Ir3NiZr2Si4 (P-4m2, No. 115) | r²SCAN | formation energy -0.93 eV per atom
GaPt4Y (Cmcm, No. 63) | r²SCAN | formation energy -0.90 eV per atom
In4GeS3 (I4/mmm) | r2SCAN-L (remark: doubtful: it includes the strain energy of another functional's geometry) | formation energy -0.44 eV per atom
CaLaCoNbO6 (Pc) | r2SCAN+U | formation energy -3.05 eV per atom
AlGaHf (Cmmm, No. 65) | r²SCAN | formation energy -0.46 eV per atom
PbInTi4 (Amm2, No. 38), m/n superlattice, m = 1, n = 1 | PET-OMat-S (machine-learned potential) | formation energy -0.09 eV per atom
CuAuCs2Se2 (C2/m, No. 12) | HSE06 | formation energy -0.88 eV per atom
CaFe2P2O9H (Pbam, No. 55) | r2SCAN+U | formation energy -2.38 eV per atom